Sc7CCl12 [R3] was studied in DFT-r2SCAN, where its resistivity–mean free path product along the worst axis equals 162 ×10⁻¹⁶ Ω m² and its degree of spin polarization of the current equals -100 %.
Within DFT-r2SCAN, NiAuZn [I4mm] is found to have a resistivity–mean free path product along the worst axis of 10.4 ×10⁻¹⁶ Ω m².
Sc2Au3Zn [P-3m1] was studied in DFT-r2SCAN, where its resistivity–mean free path product along the worst axis equals 18.2 ×10⁻¹⁶ Ω m².
Zr6IrPt [I4/mmm] was studied in DFT-r2SCAN, where its resistivity–mean free path product along the worst axis equals 15.2 ×10⁻¹⁶ Ω m².